SrZr$_4$P$_6$O$_{24}$ (10$\bar{1}$4) in #148, top layer O, then ZrO, from the bulk band edges | DFT (r2SCAN) | E$_{vac}$ − E$_{CBM}$ 2.3 eV
Pu2Te4O11Cl2 in P-1 | DFT (r2SCAN) | theoretical minimum vertical gap between the valence and conduction bands 1.34 eV | theoretical fundamental gap including spin–orbit effects 1.39 eV
Ga$_2$Sc$_3$ in #140 | DFT (r2SCAN) | magnetization 0.030 T | spin polarization at the Fermi level 26 %
Cu$_3$HoBa$_2$O$_6$ in #123 | hybrid DFT (HSE06) (remark: 4f levels left out) | theoretical minimum vertical gap between the valence and conduction bands 3.04 eV